formula  space group  theory  remark  result
Cs2CdPdCl6  Fm-3m  r²SCAN  -  cell volume 1103 Å³; number of atoms in the cell 40
HfVS4  P2/m  r2SCAN+rVV10  -  unit cell volume 119.8 Å³; number of atoms in the cell 6
Li2CaPo2  P-3m1  GGA-PBE  -  conventional cell volume 146.1 Å³; number of atoms in the cell 5
lead disulfide  Pa-3  r²SCAN  -  unit cell volume 332.4 Å³; number of atoms in the cell 12
LaMnAl3  Pm-3m  r²SCAN  -  unit cell volume 97.69 Å³; number of atoms in the cell 5; volume per atom 19.54 Å³
NaTi3F10  Fdd2  r2SCAN+U  -  cell volume (Z = 8) 1611 Å³; volume per atom 14.38 Å³
BaAl2SnO6  P4/mmm  MACE-MPA-0 (machine-learned potential)  -  volume of the conventional unit cell 113.4 Å³; number of formula units Z 1
cooperite (platinous sulfide)  -  GFN1-xTB (tight binding)  doubtful: it relaxed to a cell whose proportions differ from the given one's by over 8%  volume of the conventional unit cell (Z = 2) 74.49 Å³
C36 TaZn2  P63/mmc  r²SCAN  -  unit-cell volume (24 atoms) 349.0 Å³
CsPr(CO3)2  P-1  r²SCAN  -  unit cell volume 603.6 Å³; number of formula units Z 4; volume per atom 15.09 Å³
FeVSb2O8F2  P-1  PET-OMat-S (machine-learned potential)  -  unit cell volume (14 atoms) 189.0 Å³
Zn5NiO6  C2/m  HISS  -  unit cell volume 228.1 Å³; number of formula units Z 2